[DFT (r2SCAN)] As1 Ca1 Pt3 (space group I4mm): shear elastic modulus = 46.3 GPa, Young's modulus = 126 GPa, Poisson coefficient = 0.36, density ρ = 12.6 g/cm3, B = 145 GPa, A_U = 0.26